crystal; space group; method; shortest Ca–H distance [Å]; shortest Na–Cl distance [Å]
NaCaHCl2; P4/nmm, tetragonal; r²SCAN; 2.32; 2.72